Q: What does r2SCAN meta-GGA give for orthorhombic Y2TiO5 [Pnma]?
A: The thermal expansion coefficient along the a axis at room temperature is 7.5 ×10⁻⁶ K⁻¹, the axial thermal expansivity (1/b)(db/dT) at room temperature is 10.5 ×10⁻⁶ K⁻¹ and the linear thermal expansion coefficient along the c axis at room temperature is 4.0 ×10⁻⁶ K⁻¹.

Q: What does r2SCAN meta-GGA give for CaCuO2 [P4/mmm]?
A: The thermal expansion coefficient along the a axis at room temperature is 8.1 ×10⁻⁶ K⁻¹, the axial thermal expansivity (1/b)(db/dT) at room temperature is 8.1 ×10⁻⁶ K⁻¹ and the linear thermal expansion coefficient along the c axis at room temperature is 25.0 ×10⁻⁶ K⁻¹.

Task: estimate the r2SCAN meta-GGA result for CaTa2O6 [Pnma].
Answer: thermal expansion coefficient along the a axis at room temperature 3.6 ×10⁻⁶ K⁻¹, axial thermal expansivity (1/b)(db/dT) at room temperature 8.9 ×10⁻⁶ K⁻¹ and linear thermal expansion coefficient along the c axis at room temperature 11.8 ×10⁻⁶ K⁻¹

Task: estimate the r2SCAN meta-GGA result for rhombohedral Mo3 Te4 [R-3].
Answer: thermal expansion coefficient along the a axis at room temperature 15.8 ×10⁻⁶ K⁻¹, axial thermal expansivity (1/b)(db/dT) at room temperature 15.8 ×10⁻⁶ K⁻¹ and linear thermal expansion coefficient along the c axis at room temperature -5.0 ×10⁻⁶ K⁻¹